r²SCAN+rVV10, harmonic, at constant volume gives trigonal NaIn7Sb7 (P-3m1, no. 164) an isochoric heat capacity at 298 K from r2SCAN harmonic lattice dynamics of 363 J/(mol K).
r²SCAN gives tetragonal WCr4 (I4/m, no. 87) a ΔE_hull of 125 meV per atom, a cohesive energy of 4.26 eV atom⁻¹, a total density of states (TDOS) at EF of 0.20 per eV per atom, an unenhanced Sommerfeld coefficient γ of 2.35 mJ/(mol K²), a ρ of 9.75 g/cm³ and a ΔHf (incl. SOC) of 0.131 eV atom⁻¹.